| Formula | Symmetry | Functional | Bulk modulus B$_{0}$ [GPa] |
|---|---|---|---|
| cubic Au$_{4}$YCa$_{3}$ | Im$\bar{3}$m | r²SCAN | 67 |
| cubic Ga$_{7}$Pt$_{3}$ | Im$\bar{3}$m | r²SCAN | 129 |
| D022 Ga$_{3}$Ta | - | r²SCAN | 144 |
| DyIr2Si2 | P4/nmm, no. 129 | r²SCAN | 196 |